First-principles data

zinc-blende AlAs (F-43m) by LAK → unit-cell volume (Z = 4) 188.3 Å³
AgMgRuF6 (P-31c) by r2SCAN meta-GGA → unit-cell volume 252.5 Å³, number of formula units Z 2
BaPa2VN5 (Immm) by r2SCAN meta-GGA → unit-cell volume 259.0 Å³, number of atoms in the cell 18, volume per atom 14.39 Å³
NbMoSe4 (Pmma) by HSE06+D3(BJ) → unit-cell volume 233.7 Å³, number of atoms in the cell 12, volume per atom 19.47 Å³
Si2SbAs3 (Pbam) by r²SCAN+rVV10 → unit-cell volume 588.7 Å³, number of formula units Z 4
Ba2Rh2Zn (Immm) by DFT (PBEsol) → unit-cell volume (Z = 2) 234.4 Å³
SrCaZnP2 (Cmc21) by r2SCAN meta-GGA → unit-cell volume 467.7 Å³, number of formula units Z 4
MgZrRuAu (P4mm) by PET-OMat-S (machine-learned potential) → unit-cell volume 71.34 Å³, number of atoms in the cell 4